First-principles data

## AlGa4NAs4 (R3m)
HSE06 results
unit-cell volume (hexagonal axes, 30 atoms): 608.1 Å³

## rhombohedral CuSn<sub>2</sub>P<sub>2</sub> (R-3m, no. 166)
rev-vdW-DF2 results
unit-cell volume (hexagonal axes): 315.5 Å³
number of formula units Z: 3

## orthorhombic TaNbN<sub>2</sub> (Imm2, no. 44)
PET-MAD-S 1.6 (machine-learned potential) results
unit-cell volume: 86.52 Å³
number of formula units Z: 2

## rhombohedral Be<sub>2</sub>Cd<sub>2</sub>HgS<sub>5</sub> (R3m, no. 160)
r²SCAN results
unit-cell volume (hexagonal axes): 625.1 Å³
number of formula units Z: 3

## Ga3AlP4 (Amm2)
PET-MAD-S 1.6 (machine-learned potential) results
unit-cell volume: 325.0 Å³
number of formula units Z: 2
volume per atom: 20.31 Å³

## monoclinic Cu<sub>3</sub>Zn<sub>2</sub>Al<sub>5</sub> (Cm, no. 8)
LDA results
unit-cell volume: 280.2 Å³
number of atoms in the cell: 20

## hexagonal LiBaP (P-6m2, no. 187)
r²SCAN+rVV10 results
unit-cell volume (3 atoms): 75.36 Å³

## monoclinic CuInGeSe<sub>4</sub> (C2, no. 5)
HSE06 results
unit-cell volume (Z = 2): 364.3 Å³
volume per atom: 26.02 Å³

## cubic Ce<sub>3</sub>CoSn (Pm-3m, no. 221)
PET-OMat-S (machine-learned potential) results
unit-cell volume: 135.2 Å³
number of formula units Z: 1

## La2Y2O (P4/mmm)
BEEF-vdW results
unit-cell volume: 135.9 Å³
number of formula units Z: 1

## BiAgSeCl2 (Cmcm)
r²SCAN results
unit-cell volume (20 atoms): 516.0 Å³
volume per atom: 25.80 Å³

## AlB5N6 (P-62m)
GFN1-xTB (tight binding) results
unit-cell volume (12 atoms): 122.8 Å³
volume per atom: 10.23 Å³

## triclinic calcium ferrate(IV) (CaFeO<sub>3</sub>) (P-1, no. 2)
r²SCAN+U results
unit-cell volume (10 atoms): 128.0 Å³
volume per atom: 12.80 Å³

## NbMoCu2Al4 (P-4m2)
r²SCAN results
unit-cell volume: 116.7 Å³
number of atoms in the cell: 8
volume per atom: 14.58 Å³

## monoclinic Mn<sub>6</sub>Bi<sub>3</sub>SeS<sub>2</sub> (C2/m, no. 12)
HSEsol results
unit-cell volume: 510.0 Å³
number of atoms in the cell: 24

## tetragonal bismuth copper selenium oxide (BiCuOSe) (P4/nmm, no. 129)
PBE0 results
unit-cell volume (Z = 2): 138.1 Å³

## orthorhombic NaC<sub>6</sub> (Immm, no. 71)
r²SCAN results
unit-cell volume: 295.1 Å³
number of formula units Z: 4
volume per atom: 10.54 Å³

## tetragonal Hf<sub>2</sub>Ir (I4/mcm, no. 140)
r²SCAN results
unit-cell volume: 238.0 Å³
number of formula units Z: 4
volume per atom: 19.83 Å³

## Be2C (P63mc)
r²SCANh results
unit-cell volume (Z = 4): 83.52 Å³

## tetragonal LaPaO<sub>4</sub> (I4<sub>1</sub>/amd, no. 141)
r²SCAN+rVV10 results
unit-cell volume: 334.1 Å³
number of atoms in the cell: 24

## MnP-type iron monoarsenide
SevenNet-0 (machine-learned potential) results
remark: doubtful: it relaxed to a cell whose proportions differ from the given one's by over 8%
unit-cell volume (Z = 4): 107.0 Å³

## orthorhombic Au<sub>3</sub>Cu (Pmmn, no. 59)
r²SCAN results
unit-cell volume (8 atoms): 129.4 Å³
volume per atom: 16.18 Å³

## Rb2Li4PSb (Pmm2)
optPBE-vdW results
unit-cell volume: 213.2 Å³
number of atoms in the cell: 8
volume per atom: 26.65 Å³

## orthorhombic potassium arsenate monobasic (KH<sub>2</sub>AsO<sub>4</sub>) (Fdd2, no. 43)
r²SCAN+rVV10 results
unit-cell volume: 810.2 Å³
number of atoms in the cell: 64